crystal; symmetry; functional; result; lab value
monoclinic RbLiPbO2; C2/m; r2SCAN+rVV10 shifted to the HSE06 gap; "real part of the refractive index at 589 nm with the electric field 39° off the a axis 1.95; n at 589 nm along the indicatrix axis 44° from the crystallographic c axis 2.06; index of refraction along b at a wavelength of 589 nm 2.09"; -
trigonal HgTc2O8; P-3m1; r2SCAN+rVV10 shifted to the HSE06 gap; "n⊥c (λ = 589 nm) 2.28; refractive index nc at 589 nm 2.22"; -
tetragonal Na6HfO5; I4mm; r2SCAN shifted to the HSE06 gap; "n⊥c (λ = 589 nm) 1.72; refractive index nc at 589 nm 1.71"; -
Na2CdTiO4; I-4; r2SCAN shifted to the HSE06 gap; "n⊥c (λ = 589 nm) 1.80; refractive index nc at 589 nm 1.82"; -
rhombohedral Ba2AcNbO6; R-3; r2SCAN shifted to the HSE06 gap; "n⊥c (λ = 589 nm) 2.09; refractive index nc at 589 nm 2.07"; -
orthorhombic In2S3; Imm2; r2SCAN+rVV10 shifted to the HSE06 gap; "refractive index na at 589 nm 2.52; index of refraction along b at a wavelength of 589 nm 2.54; refractive index nc at 589 nm 2.58"; In2S3 (γ, P-3m1): refractive index = 3.06 (300 K, As-doped), refractive index = 2.84 (300 K, Sb-doped)
triclinic C11H12CuMoN2O9P2; P-1; r2SCAN+rVV10 shifted to the HSE06 gap; "real part of the refractive index at 589 nm with the electric field 28° off the a axis 1.71; n at 589 nm along the indicatrix axis 17° from the crystallographic c axis 1.91; principal refractive index at 589 nm (27° from b) 2.00"; -
monoclinic BaGa2Si2O8; P21/c; r2SCAN shifted to the HSE06 gap; "n at 589 nm along the indicatrix axis 16° from the crystallographic c axis 1.62; real part of the refractive index at 589 nm with the electric field 16° off the a axis 1.63; index of refraction along b at a wavelength of 589 nm 1.63"; -
triclinic C15H11NO; P-1; r2SCAN+rVV10 shifted to the HSE06 gap; "real part of the refractive index at 589 nm with the electric field 20° off the a axis 1.61; n at 589 nm along the indicatrix axis 7° from the crystallographic c axis 2.06; principal refractive index at 589 nm (26° from b) 2.37"; -
Ba7Ta3O15; P1; r2SCAN shifted to the HSE06 gap; "real part of the refractive index at 589 nm with the electric field 36° off the a axis 2.09; principal refractive index at 589 nm (38° from b) 2.12; n at 589 nm along the indicatrix axis 46° from the crystallographic c axis 2.27"; -
tetragonal Ra2Ca2Bi2O; I4/mmm; r2SCAN+rVV10 shifted to the HSE06 gap; "n⊥c (λ = 589 nm) 3.32; refractive index nc at 589 nm 3.59"; -
orthorhombic FeN; Pmmn; r2SCAN shifted to the HSE06 gap; "refractive index na at 589 nm 5.57; index of refraction along b at a wavelength of 589 nm 5.44; refractive index nc at 589 nm 4.39"; -
monoclinic Ag3PdSc3O8; C2/m; r2SCAN shifted to the HSE06 gap; "n at 589 nm along the indicatrix axis 21° from the crystallographic c axis 2.33; real part of the refractive index at 589 nm with the electric field 13° off the a axis 2.48; index of refraction along b at a wavelength of 589 nm 2.51"; -
orthorhombic CsYZnTe3; Cmcm; r2SCAN+rVV10 shifted to the HSE06 gap; "refractive index na at 589 nm 2.91; index of refraction along b at a wavelength of 589 nm 2.61; refractive index nc at 589 nm 2.86"; -
monoclinic Tl3BrF2; P21/m; r2SCAN+rVV10 shifted to the HSE06 gap; "index of refraction along b at a wavelength of 589 nm 2.24; real part of the refractive index at 589 nm with the electric field 38° off the a axis 2.27; n at 589 nm along the indicatrix axis 50° from the crystallographic c axis 2.31"; -
Hf2Pt2SnGe; Pm; r2SCAN shifted to the HSE06 gap; "n at 589 nm along the indicatrix axis 6° from the crystallographic c axis 4.87; refractive index (589 nm, nearly ⊥ bc plane) 4.88; index of refraction along b at a wavelength of 589 nm 4.90"; -
tetragonal NaPu(SO4)2; I-4; r2SCAN shifted to the HSE06 gap; "n⊥c (λ = 589 nm) 1.72; refractive index nc at 589 nm 1.71"; -
monoclinic C15H13FN2O; C2; r2SCAN+rVV10 shifted to the HSE06 gap; "index of refraction at 589 nm for light polarized perpendicular to the ab-plane 1.76; index of refraction along b at a wavelength of 589 nm 1.81; refractive index na at 589 nm 1.91"; -
NaGeCl3; P21/c; r2SCAN+rVV10 shifted to the HSE06 gap; "real part of the refractive index at 589 nm with the electric field 34° off the a axis 1.84; n at 589 nm along the indicatrix axis 19° from the crystallographic c axis 1.87; index of refraction along b at a wavelength of 589 nm 1.94"; -
Tl2LaMnBr8; P-1; r2SCAN+U+rVV10 shifted to the HSE06 gap; "principal refractive index at 589 nm (26° from b) 1.98; real part of the refractive index at 589 nm with the electric field 37° off the a axis 1.94; n at 589 nm along the indicatrix axis 11° from the crystallographic c axis 2.07"; -
monoclinic Cs2YPuS4; P2/m; r2SCAN+rVV10 shifted to the HSE06 gap; "n(589 nm) nearly ⊥ ab 2.25; real part of the refractive index at 589 nm with the electric field 4° off the a axis 2.46; index of refraction along b at a wavelength of 589 nm 2.54"; -
orthorhombic BaIn2Te2Se2; Cccm; r2SCAN+rVV10 shifted to the HSE06 gap; "refractive index na at 589 nm 3.02; index of refraction along b at a wavelength of 589 nm 2.58; refractive index nc at 589 nm 2.90"; -
triclinic Lu6IrBr10; P-1; r2SCAN+rVV10 shifted to the HSE06 gap; "n at 589 nm along the indicatrix axis 37° from the crystallographic c axis 2.62; principal refractive index at 589 nm (32° from b) 2.69; real part of the refractive index at 589 nm with the electric field 30° off the a axis 3.02"; -
rhombohedral Mg2Mn3O8; R3m; r2SCAN+U shifted to the HSE06 gap; "n⊥c (λ = 589 nm) 2.38; refractive index nc at 589 nm 2.15"; -
trigonal Rb3ScTa2O8; P-3m1; r2SCAN shifted to the HSE06 gap; "n⊥c (λ = 589 nm) 1.78; refractive index nc at 589 nm 1.83"; -
monoclinic Rb3BiCl6; P21/c; r2SCAN shifted to the HSE06 gap with spin–orbit coupling; "refractive index nc at 589 nm 1.81; n(589 nm) for E ⊥ bc 1.81; index of refraction along b at a wavelength of 589 nm 1.82"; -
rhombohedral BaSrAsI; R3m; r2SCAN+rVV10 shifted to the HSE06 gap; "n⊥c (λ = 589 nm) 2.85; refractive index nc at 589 nm 2.74"; -
triclinic Cr2Ti3V(PO4)6; P1; r2SCAN+U shifted to the HSE06 gap; "principal refractive index at 589 nm (35° from b) 1.71; real part of the refractive index at 589 nm with the electric field 39° off the a axis 1.75; n at 589 nm along the indicatrix axis 16° from the crystallographic c axis 1.81"; -
SrYAgTeSe2; Cmcm; r2SCAN+rVV10 shifted to the HSE06 gap; "refractive index na at 589 nm 2.88; index of refraction along b at a wavelength of 589 nm 2.84; refractive index nc at 589 nm 2.90"; -
triclinic C12H10CuIN4; P-1; r2SCAN+rVV10 shifted to the HSE06 gap; "n at 589 nm along the indicatrix axis 63° from the crystallographic c axis 1.64; principal refractive index at 589 nm (38° from b) 2.01; real part of the refractive index at 589 nm with the electric field 25° off the a axis 2.06"; -
orthorhombic Fr2PdTe2; Immm; r2SCAN+rVV10 shifted to the HSE06 gap; "refractive index na at 589 nm 5.09; index of refraction along b at a wavelength of 589 nm 3.23; refractive index nc at 589 nm 2.47"; -
orthorhombic Ga4HCl6; Pmn21; r2SCAN+rVV10 shifted to the HSE06 gap; "refractive index na at 589 nm 2.03; index of refraction along b at a wavelength of 589 nm 2.03; refractive index nc at 589 nm 2.07"; -